Calculated properties

Crystal	Symmetry	Method	Result
ScTaB3	Cmcm	DFT-r2SCAN	unscreened Drude plasma energy 4.82 eV; smallest principal Drude plasma energy ħω_p 4.02 eV; position of the lowest plasmon resonance 21.89 eV; total solar absorptance of an opaque surface 49 %; visible light transmittance of a 10 nm film 29 %; bandwidth of hyperbolic dispersion 0.00 eV
Sr3Pt4Ga4	I-43m	DFT-r2SCAN	unscreened Drude plasma energy 2.42 eV; position of the lowest plasmon resonance 12.23 eV; −ε1/ε2 at 633 nm 0.30; total solar absorptance of an opaque surface 43 %; visible light transmittance of a 10 nm film 44 %; average interband contribution to Im(ε) in the 800–2500 nm range 44
YRhIrIn	F-43m	DFT-r2SCAN	unscreened Drude plasma energy 3.07 eV; position of the lowest plasmon resonance 13.01 eV; −ε1/ε2 at 633 nm 0.21; total solar absorptance of an opaque surface 41 %; visible light transmittance of a 10 nm film 33 %; average interband contribution to Im(ε) in the 800–2500 nm range 50
Y2AgSe	Cmcm	DFT-r2SCAN	unscreened Drude plasma energy 3.10 eV; smallest principal Drude plasma energy ħω_p 1.92 eV; position of the lowest plasmon resonance 12.16 eV; −ε1/ε2 at 633 nm 0.74; total solar absorptance of an opaque surface 45 %; visible light transmittance of a 10 nm film 58 %
TaMo5	P4/mmm	DFT-r2SCAN	unscreened Drude plasma energy 7.25 eV; smallest principal Drude plasma energy ħω_p 7.02 eV; position of the lowest plasmon resonance 10.98 eV; total solar absorptance of an opaque surface 35 %; visible light transmittance of a 10 nm film 15 %; bandwidth of hyperbolic dispersion 0.00 eV
Sc4NiB14	P4/mnc	DFT-r2SCAN	unscreened Drude plasma energy 2.44 eV; smallest principal Drude plasma energy ħω_p 2.22 eV; position of the lowest plasmon resonance 9.90 eV; total solar absorptance of an opaque surface 50 %; visible light transmittance of a 10 nm film 35 %; bandwidth of hyperbolic dispersion 0.00 eV
YCo3B2	P6/mmm	DFT-r2SCAN	unscreened Drude plasma energy 3.01 eV; position of the lowest plasmon resonance 13.49 eV; −ε1/ε2 at 633 nm 0.05; total solar absorptance of an opaque surface 44 %; visible light transmittance of a 10 nm film 25 %; average interband contribution to Im(ε) in the 800–2500 nm range 34
ScNiAl3	P2_1/m	DFT-r2SCAN	unscreened Drude plasma energy 4.55 eV; smallest principal Drude plasma energy ħω_p 3.18 eV; position of the lowest plasmon resonance 15.68 eV; −ε1/ε2 at 633 nm 0.06; total solar absorptance of an opaque surface 42 %; visible light transmittance of a 10 nm film 24 %
HfTi2Ni2	P4/mbm	DFT-r2SCAN	unscreened Drude plasma energy 2.62 eV; smallest principal Drude plasma energy ħω_p 2.22 eV; position of the lowest plasmon resonance 15.38 eV; −ε1/ε2 at 633 nm 0.17; total solar absorptance of an opaque surface 38 %; visible light transmittance of a 10 nm film 23 %
ZrNiIrSn	F-43m	DFT-r2SCAN	unscreened Drude plasma energy 3.80 eV; position of the lowest plasmon resonance 15.65 eV; total solar absorptance of an opaque surface 52 %; visible light transmittance of a 10 nm film 26 %; average interband contribution to Im(ε) in the 800–2500 nm range 17
Au6GaSn	R-3	DFT-r2SCAN	unscreened Drude plasma energy 5.75 eV; position of the lowest plasmon resonance 11.18 eV; −ε1/ε2 at 633 nm 0.59; total solar absorptance of an opaque surface 28 %; visible light transmittance of a 10 nm film 19 %; bandwidth of hyperbolic dispersion 0.00 eV
Mg2Ir5CuB2	P4/mbm	DFT-r2SCAN	unscreened Drude plasma energy 4.97 eV; −ε1/ε2 at 633 nm 0.20; total solar absorptance of an opaque surface 41 %; visible light transmittance of a 10 nm film 32 %; average interband contribution to Im(ε) in the 800–2500 nm range 28
Pd2SnTe3	P-3m1	r2SCAN+rVV10	unscreened Drude plasma energy 4.24 eV; smallest principal Drude plasma energy ħω_p 3.94 eV; position of the lowest plasmon resonance 17.10 eV; −ε1/ε2 at 633 nm 0.63; total solar absorptance of an opaque surface 30 %; visible light transmittance of a 10 nm film 21 %
CeNiP2	I-4m2	DFT-r2SCAN	unscreened Drude plasma energy 2.18 eV; smallest principal Drude plasma energy ħω_p 2.04 eV; position of the lowest plasmon resonance 17.14 eV; total solar absorptance of an opaque surface 50 %; visible light transmittance of a 10 nm film 26 %; bandwidth of hyperbolic dispersion 0.00 eV
Pd8Cu2Au3	P2/m	DFT-r2SCAN	unscreened Drude plasma energy 3.63 eV; smallest principal Drude plasma energy ħω_p 3.15 eV; −ε1/ε2 at 633 nm 0.45; total solar absorptance of an opaque surface 34 %; visible light transmittance of a 10 nm film 25 %; bandwidth of hyperbolic dispersion 0.00 eV
Sc2CrGaC	P4/mmm	DFT-r2SCAN	unscreened Drude plasma energy 3.37 eV; smallest principal Drude plasma energy ħω_p 3.02 eV; position of the lowest plasmon resonance 14.54 eV; total solar absorptance of an opaque surface 53 %; visible light transmittance of a 10 nm film 26 %; bandwidth of hyperbolic dispersion 0.00 eV
V3WCr2	P4/mmm	DFT-r2SCAN	unscreened Drude plasma energy 5.30 eV; smallest principal Drude plasma energy ħω_p 3.33 eV; position of the lowest plasmon resonance 11.72 eV; total solar absorptance of an opaque surface 39 %; visible light transmittance of a 10 nm film 14 %; bandwidth of hyperbolic dispersion 0.00 eV
Pt12ZnSn3	P4/mmm	DFT-r2SCAN	unscreened Drude plasma energy 2.23 eV; smallest principal Drude plasma energy ħω_p 1.38 eV; position of the lowest plasmon resonance 22.43 eV; total solar absorptance of an opaque surface 40 %; visible light transmittance of a 10 nm film 11 %; bandwidth of hyperbolic dispersion 0.00 eV
YIrAl5	P4/mmm	DFT-r2SCAN	unscreened Drude plasma energy 4.72 eV; smallest principal Drude plasma energy ħω_p 3.32 eV; position of the lowest plasmon resonance 16.45 eV; total solar absorptance of an opaque surface 44 %; visible light transmittance of a 10 nm film 24 %; bandwidth of hyperbolic dispersion 0.00 eV
Ca3RhZn8	R3m	DFT-r2SCAN	unscreened Drude plasma energy 3.40 eV; position of the lowest plasmon resonance 12.38 eV; −ε1/ε2 at 633 nm 0.35; total solar absorptance of an opaque surface 34 %; visible light transmittance of a 10 nm film 25 %; bandwidth of hyperbolic dispersion 0.00 eV
VCo	Pm-3m	DFT-r2SCAN	unscreened Drude plasma energy 3.53 eV; position of the lowest plasmon resonance 16.33 eV; total solar absorptance of an opaque surface 45 %; visible light transmittance of a 10 nm film 13 %; average interband contribution to Im(ε) in the 800–2500 nm range 24
SrNiSb	P-6m2	r2SCAN+rVV10	unscreened Drude plasma energy 4.16 eV; smallest principal Drude plasma energy ħω_p 1.90 eV; position of the lowest plasmon resonance 12.26 eV; interband absorption edge 0.46 eV; total solar absorptance of an opaque surface 52 %; visible light transmittance of a 10 nm film 51 %
rock-salt mercury selenide	Fm-3m	DFT-r2SCAN	unscreened Drude plasma energy 5.17 eV; position of the lowest plasmon resonance 10.19 eV; total solar absorptance of an opaque surface 51 %; visible light transmittance of a 10 nm film 27 %; average interband contribution to Im(ε) in the 800–2500 nm range 1.4
Lu5Ge3O	P6_3/mcm	DFT-r2SCAN	unscreened Drude plasma energy 2.01 eV; smallest principal Drude plasma energy ħω_p 1.89 eV; position of the lowest plasmon resonance 15.96 eV; total solar absorptance of an opaque surface 54 %; visible light transmittance of a 10 nm film 33 %; bandwidth of hyperbolic dispersion 0.00 eV
Cr4Mn5Al	P4/mmm	DFT-r2SCAN	unscreened Drude plasma energy 4.00 eV; smallest principal Drude plasma energy ħω_p 2.64 eV; position of the lowest plasmon resonance 16.11 eV; total solar absorptance of an opaque surface 50 %; visible light transmittance of a 10 nm film 32 %; bandwidth of hyperbolic dispersion 0.00 eV
Rh2Bi3	R-3c	DFT-r2SCAN	unscreened Drude plasma energy 2.62 eV; smallest principal Drude plasma energy ħω_p 2.21 eV; position of the lowest plasmon resonance 14.74 eV; −ε1/ε2 at 633 nm 0.10; total solar absorptance of an opaque surface 39 %; visible light transmittance of a 10 nm film 22 %
Hf4In5Al2	P2/m	DFT-r2SCAN	unscreened Drude plasma energy 2.88 eV; smallest principal Drude plasma energy ħω_p 1.85 eV; position of the lowest plasmon resonance 14.42 eV; total solar absorptance of an opaque surface 44 %; visible light transmittance of a 10 nm film 18 %; bandwidth of hyperbolic dispersion 0.00 eV
Hf3NiIr2GaAl2	Amm2	DFT-r2SCAN	unscreened Drude plasma energy 2.03 eV; smallest principal Drude plasma energy ħω_p 1.05 eV; position of the lowest plasmon resonance 17.54 eV; total solar absorptance of an opaque surface 46 %; visible light transmittance of a 10 nm film 23 %; bandwidth of hyperbolic dispersion 0.00 eV
C15 CaIr2	Fd-3m	DFT-r2SCAN	unscreened Drude plasma energy 3.83 eV; −ε1/ε2 at 633 nm 0.44; total solar absorptance of an opaque surface 32 %; visible light transmittance of a 10 nm film 12 %; average interband contribution to Im(ε) in the 800–2500 nm range 45
LaMg2Au4In	R-3m	DFT-r2SCAN	unscreened Drude plasma energy 4.71 eV; smallest principal Drude plasma energy ħω_p 3.84 eV; position of the lowest plasmon resonance 11.19 eV; −ε1/ε2 at 633 nm 0.30; total solar absorptance of an opaque surface 32 %; visible light transmittance of a 10 nm film 20 %
Sr2IrSi	Amm2	DFT-r2SCAN	unscreened Drude plasma energy 3.57 eV; smallest principal Drude plasma energy ħω_p 1.68 eV; position of the lowest plasmon resonance 7.08 eV; −ε1/ε2 at 633 nm 0.13; total solar absorptance of an opaque surface 50 %; visible light transmittance of a 10 nm film 40 %
Ba4Ge2Bi5	P2/m	r2SCAN+rVV10	unscreened Drude plasma energy 3.29 eV; smallest principal Drude plasma energy ħω_p 2.31 eV; position of the lowest plasmon resonance 10.53 eV; total solar absorptance of an opaque surface 50 %; visible light transmittance of a 10 nm film 32 %; bandwidth of hyperbolic dispersion 0.00 eV